Computed values

When Y₄N₂Te₂S [C2/m] is calculated with r2SCAN, the bulk modulus is 68 GPa.

When kagome metal potassium vanadium antimonide is calculated with r2SCAN+rVV10 (remark: metallic, and in good metals electrons carry most of the heat), the bulk over shear modulus is 2.66, the longitudinal sound speed is 3.14 km/s, the transverse sound speed is 1.57 km/s, the mean sound speed is 1.76 km/s, the Debye temperature is 178 K and the minimum lattice thermal conductivity is 0.40 W/(m K).

We ran AM05 on LaLuAsBi [R3m] and found that its density of states within about 0.2 eV of the Fermi level is 0.179 states/eV per atom and its mean Fermi velocity is 5.612 10⁵ m/s.

When La2CuZn7 [P-4m2] is calculated with r2SCAN, the unscreened plasma energy of free electrons is 4.54 eV, the least unscreened plasma energy over polarisations is 4.01 eV, the lowest plasmon is 12.51 eV, the plasmonic quality −ε1/ε2 at 633 nm is 0.52, the sunlight absorbed by an opaque piece is 33 % and the daylight through a 10 nm film is 28 %.

We ran r2SCAN on a neutral Ge vacancy (V(Ge)) in Pd₂TbGe₂ [I4/mmm] (under germanium-rich conditions) and found that its formation energy is 1.93 eV.

When Ir₄CoFe [Cmc2₁] is calculated with r2SCAN, the net magnetic moment is 0.00 μB per atom.

When In₃Te₃I [Pnma] is calculated with r2SCAN+rVV10 shifted to the HSE06 gap, the refractive index at long wavelengths is 2.82, the electronic permittivity is 7.97, the refractive index at 589 nm is 3.38, the birefringence at long wavelengths is 0.063, the birefringence at 589 nm is 0.222 and the onset of direct absorption at 1 per μm is 2.12 eV.

When a C dopant on a N site (C(N)) in Al₇BN₈ [Cm] (2a position with (x, y, z) = (0.42, 0, 0.67)) is calculated with r2SCAN with HSE06 band edges (remark: further charges may be stable), the emission width at 300 K (electron capture at charge 0) is 0.62 eV.